{"compound": "ordered In0.6Ga0.4As0.6Sb0.4", "space_group": "#119", "system": "[100] axis strained uniaxially by -0.8%", "method": "TM", "uniaxial stress (+ tensile, − compressive) [GPa]": -0.577}
{"compound": "Co2PdPt5", "space_group": "I4/mmm", "system": "-1.2% uniaxial strain along [001]", "method": "MACE-MPA-0 (machine-learned potential)", "uniaxial stress (+ tensile, − compressive) [GPa]": -2.080}